r²SCAN gives Ni<sub>5</sub>ZnAl<sub>2</sub> (space group Cmmm, orthorhombic) a G-modulus of 94.0 GPa, an E of 242 GPa, a lateral contraction ratio ν of 0.29, a ρ of 7.61 g cm⁻³, a bulk modulus B of 188 GPa and a universal anisotropy index A^U of 1.2.
r²SCAN gives Hf<sub>2</sub>ZrGaN (space group Cmcm, orthorhombic) a G-modulus of 104 GPa and an E of 258 GPa.